Calculated properties

[PET-OMat-S+D3(BJ) (machine-learned potential)] trigonal Al4 S2 Se1 Te1 (space group P3m1): cell volume V = 387.5 Å³, number of atoms in the cell = 16
[DFT (r2SCAN)] rhombohedral N2 Ti1 Zr1 (space group R-3m): cell volume (hexagonal axes) = 129.8 Å³, number of atoms in the cell = 12, volume per atom = 10.82 Å³
[PET-OMat-S (machine-learned potential)] orthorhombic C2 Hf1 Nb1 (space group Pmmm): unit-cell volume (4 atoms) = 47.70 Å³
[PET-OMat-S (machine-learned potential)] tetragonal Ba1 In4 (space group I4/mmm): unit cell volume (10 atoms) = 313.5 Å³
[PET-OMat-S (machine-learned potential)] orthorhombic Fe1 Rh1 (space group Cmmm): unit cell volume (4 atoms) = 54.08 Å³, volume per atom = 13.52 Å³
[MACE-MPA-0 (machine-learned potential)] tetragonal Be1 Li2 Sn1 Te4 (space group I-4): volume of the conventional unit cell = 476.3 Å³, number of atoms in the cell = 16
[r2SCAN+rVV10] Ba4SiP4 (space group P-43n): cell volume (Z = 8) = 2208 Å³, volume per atom = 30.66 Å³
[DFT (LDA)] Fe3Al (space group Fm-3m) (remark: doubtful): cell volume = 170.0 Å³, number of atoms in the cell = 16
[DFT-PBEsol] orthorhombic Ga4 N2 P1 Sb1 (space group Amm2): volume of the conventional unit cell (16 atoms) = 272.8 Å³, volume per atom = 17.05 Å³
[PET-MAD-S 1.6 (machine-learned potential)] orthorhombic GaNbO4 (gallium niobate) (space group Pnc2): cell volume V (12 atoms) = 127.7 Å³
[SOGGA11] monoclinic Cd1 In1 Sc2 (space group C2/m): conventional cell volume = 189.1 Å³, number of atoms in the cell = 8
[MS-PBEl] cubic Ir1 Ni4 Ta1 (space group F-43m): unit cell volume = 284.2 Å³, number of atoms in the cell = 24
[DFT (r2SCAN)] monoclinic Cu1 O8 V3 (space group C2/m) (remark: doubtful): cell volume (Z = 2) = 289.6 Å³
[DFT (r2SCAN)] InZr3N2 (space group P-6m2): unit-cell volume = 93.78 Å³, number of atoms in the cell = 6
[OFR2] cubic Al1 C1 Nb3 (space group Pm-3m): unit cell volume (5 atoms) = 77.96 Å³
[HSEsol] Nb3As (space group Pm-3n): cell volume = 129.9 Å³, number of atoms in the cell = 8